Computed values

Within DFT (r2SCAN), ScIr<sub>4</sub>ZnGa<sub>2</sub> (P4/mmm) is found to have a density of states at the Fermi level with spin-orbit coupling of 0.16 per eV per atom.
TaWMoMn (F-43m) was studied in DFT (r2SCAN), where its density of states at the Fermi level with spin-orbit coupling equals 0.16 per eV per atom.
Within DFT (r2SCAN), Ti<sub>3</sub>Ta (Imm2) is found to have a density of states at the Fermi level with spin-orbit coupling of 1.05 per eV per atom and a cohesive energy per atom with spin-orbit coupling (SOC) of 5.29 eV atom⁻¹.
Zr<sub>3</sub>NbBi (C2/m) was studied in DFT (r2SCAN), where its density of states at the Fermi level with spin-orbit coupling equals 0.75 per eV per atom.